First-principles data

compound & space group & method & result \\
\hline
olivine Fe$_{2}$SiS$_{4}$ & - & r²SCAN & elastic constant (C44) 29.1 GPa; elastic constant (C55) 30.9 GPa; elastic constant (C66) 29.3 GPa \\
C$_{6}$H$_{9}$N$_{3}$O$_{5}$S & Cc, #9 & r2SCAN+rVV10 & elastic constant (C11) 27.2 GPa; elastic constant (C12) 19.1 GPa; elastic constant (C13) 17.6 GPa; elastic constant (C22) 40.6 GPa; elastic constant (C23) 20.7 GPa; elastic constant (C33) 22.3 GPa \\